DFT results

crystal	symmetry	system	method	remark	result
NbHfVC3	P3m1, No. 156	(11-20) facet, film thickness 4.7 Å	r2SCAN	-	work function 3.86 eV
Pd2VO6	P42/mnm	-	r2SCAN shifted to the HSE06 gap	-	calculated onset above band gap 0.16 eV; onset of direct absorption at 10 per μm 1.42 eV; direct absorption at 589 nm 28 per μm; efficiency of an ideal solar cell 0.5 μm thick by direct absorption 28.2 %
ZrNb3C3	R3m	at 3 GPa	HSE03	-	calculated band gap 0.00 eV
SnAg2BaSeS3	P1, No. 1	-	HSE06 + spin-orbit coupling	-	undoped Seebeck coefficient with scattering by density of states (600 K) -463 μV/K; undoped Seebeck coefficient with scattering by density of states (900 K) -294 μV/K
C5H5ClNO4Re	P2_1/c, No. 14	-	r2SCAN+rVV10	-	energy above hull 242 meV/atom; cohesive energy 5.04 eV/atom; density 3.00 g/cm³; formation energy with spin-orbit coupling -0.579 eV/atom
Ga2Ca3Si3O12 garnet	-	-	r2SCAN+U ΔSCF, scaled to measurement	-	estimated energy of Ce³⁺'s lowest 4f-5d absorption 2.77 eV
La(CN2)F	Cmcm	electrons	HSE06 + spin-orbit coupling	-	Seebeck coefficient at 300 K (doping 1e+18 per cm³) -458 μV/K; Seebeck coefficient at 300 K (doping 1e+19 per cm³) -264 μV/K; Seebeck coefficient at 300 K (doping 1e+20 per cm³) -98 μV/K; Seebeck coefficient at 300 K (doping 1e+21 per cm³) -22 μV/K
CaBiRh2O6	R3	-	r2SCAN	-	resistivity times mean free path along worst axis 95.1 ×10⁻¹⁶ Ω m²; spin polarisation of current -12 %
SnTiO4	I4_1md, No. 109	F_O defect, 8b site (0, 0.2, 0.24)	r2SCAN with HSE06 band edges	further charges may be stable	transition level above valence band (+1/0) 3.11 eV; transition level below conduction band (+1/0) 0.32 eV
Tc2CoTlO8	C2/m, No. 12	-	HSE06	-	calculated gap of one spin 3.79 eV
Au7P10I	P-31m, No. 162	-	r2SCAN	-	rms displacement along one axis at 0 K (Au) 0.038 Å; rms displacement along one axis at 0 K (P) 0.045 Å; rms displacement along one axis at 0 K (I) 0.051 Å
EuRaCl4	P4/mmm, No. 123	-	r2SCAN+rVV10	-	formation energy -2.86 eV per atom
AuNb4C3	P6_3/mmc, No. 194	-	r2SCAN	-	states at the Fermi level per eV per atom of its element (Nb 4d) 0.74; states at the Fermi level per eV per atom of its element (Au 5d) 0.24; states at the Fermi level per eV per atom of its element (C 2p) 0.10
FeRh6Pt5	Immm	-	r2SCAN	-	calculated band gap with spin-orbit coupling 0.00 eV
TaBaSbO6	P-31c, No. 163	-	r2SCAN	-	volume 15.8 Å³ per atom
Pd5Te	C2/m, No. 12	-	r2SCAN	-	colour CIELAB (L*) 80; colour CIELAB (a*) 2; colour CIELAB (b*) 5; colour CIELAB (C*) 5
TaCs3O2S2	Imm2, No. 44	under 2 GPa	r2SCAN+D3(BJ)	without LO-TO splitting	highest zone-center phonon 859 cm⁻¹
AgPtLa	Pnma, No. 62	-	r2SCAN	metallic, and in good metals electrons carry most of the heat	bulk over shear modulus 3.11; longitudinal sound speed 3.51 km/s; transverse sound speed 1.67 km/s; mean sound speed 1.87 km/s; Debye temperature 197 K; minimum lattice thermal conductivity 0.48 W/(m K)
CsCl-type lead sulfide	-	-	r2SCAN	-	elastic constant (C11) 131 GPa; elastic constant (C12) 27.6 GPa; elastic constant (C44) 6.5 GPa
AlCuPtPd	F-43m, No. 216	-	r2SCAN	-	states at Fermi level with spin-orbit coupling 0.37 per eV per atom
Al2SrB28	P1, No. 1	-	r2SCAN	-	mean Bader charge (Sr) 1.41 e; mean Bader charge (Al) 2.40 e; mean Bader charge (B) -0.22 e
AuRb3H6	I4/mmm, No. 139	-	r2SCAN	-	hole mass (in the ab plane) 1.1 m_e; hole mass (along c) 0.91 m_e
BaLa3Ag4	P4/mmm	-	r2SCAN	-	absorption of a small sphere in water (400 to 700 nm) 28 μm²/μm³; absorption of a small sphere in water (700 to 1350 nm) 9.8 μm²/μm³
NiDyGe2	Immm, No. 71	-	r2SCAN	4f levels left out	calculated band gap 0.00 eV
I4/mcm Mo2B (001)/Fm-3m NaCl (100) interface	-	-	r2SCAN+rVV10	this method failed a lab check: work of separation	work of separation 0.457 J/m²
Ag2TeI4	I4/m	(100) surface, 12.0 Å film	WC	-	surface ionization energy 5.88 eV
Mo4VNb	P4/mmm, No. 123	-	r2SCAN	-	plasma frequency 6.43 eV; rms Fermi velocity 7.25 ×10⁵ m/s; resistivity times mean free path 9.84 ×10⁻¹⁶ Ω m²; lowest plasma frequency 5.56 eV; highest plasma frequency 6.82 eV; resistivity times mean free path along best axis 8.89 ×10⁻¹⁶ Ω m²
C2H2O4·2H2O	P2_1/c, No. 14	-	r2SCAN+rVV10	-	energy above hull 47 meV/atom; cohesive energy 4.41 eV/atom; density 1.83 g/cm³
BiSnAu6	Pmm2, No. 25	-	r2SCAN	-	colour CIELAB (L*) 85; colour CIELAB (a*) 0.00; colour CIELAB (b*) 1; colour CIELAB (C*) 1
Ba3AuAg3	-	(100) film, about 11 Å thick (on the ordered crystal's own axes), with Zn for the outermost Ag	HISS+SOC	doubtful: this k-mesh is coarse for a metal	work function 2.46 eV
Li2KSiF8	P-1, No. 2	-	r2SCAN shifted to the HSE06 gap	-	refractive index at 589 nm (at 33° from a) 1.34; refractive index at 589 nm (at 47° from c) 1.35; refractive index at 589 nm (at 35° from b) 1.51
Na3K2RbBr6	C2/m, No. 12	-	r2SCAN+rVV10	-	hole mass (at 26° from [10−1]) 3.2 m_e; hole mass (along b) 3.4 m_e; hole mass (at 16° from [101]) 3.5 m_e